DFT results

PBEsol+DMFT predicts that hexagonal CaRh$_5$ [P6/mmm, #191] has an electronic heat capacity coefficient γ of 25.194 mJ/(mol K²).
PBEsol+DMFT gives cubic CrIr$_7$ [Fm$\bar{3}$m, #225] an electronic heat capacity coefficient γ of 30.872 mJ/(mol K²).
PBEsol+DMFT gives CrCo5 [P4/mmm] an electronic heat capacity coefficient γ of 50.940 mJ/(mol K²).
PBEsol+DMFT predicts that the (010) surface of TiPdSi [Pnma] (7.5 Å film) has an electronic heat capacity coefficient γ of 5.376 mJ/(mol K²).
PBEsol+DMFT predicts that the (110) face of tetragonal V$_2$CrCo [P4/mmm, #123] (d$_{slab}$ = 6.1 Å) has an electronic heat capacity coefficient γ of 31.836 mJ/(mol K²).
PBEsol+DMFT gives L10 VPt (ε_[001] = -1%, uniaxial) an electronic heat capacity coefficient γ of 4.534 mJ/(mol K²).
PBEsol+DMFT gives orthorhombic ordered Zr$_{1.5}$Ti$_{0.5}$Ge [Fmm2, #42] an electronic heat capacity coefficient γ of 4.647 mJ/(mol K²).
PBEsol+DMFT gives orthorhombic Ir$_2$Ni$_{12}$CuAg [Cmmm, #65] an electronic heat capacity coefficient γ of 143.34 mJ/(mol K²).
PBEsol+DMFT predicts that rhombohedral Ta$_2$V$_3$Fe [R$\bar{3}$m, #166] has an electronic heat capacity coefficient γ of 16.032 mJ/(mol K²).
PBEsol+DMFT gives tetragonal Nb$_3$As$_2$ [P4/m, #83] an electronic heat capacity coefficient γ of 9.380 mJ/(mol K²).
PBEsol+DMFT gives hcp Ni (under +1.5% shear between [1$\bar{1}$00] and [11$\bar{2}$0]) an electronic heat capacity coefficient γ of 28.11 mJ/(mol K²). When unstrained Ni (Fm-3m) is measured, the Sommerfeld coefficient is 7.02 mJ/(mol K²) (low temperature, low-temperature heat capacity).
PBEsol+DMFT predicts that monoclinic CrP$_4$ [C2/c, #15] has an electronic heat capacity coefficient γ of 2.765 mJ/(mol K²).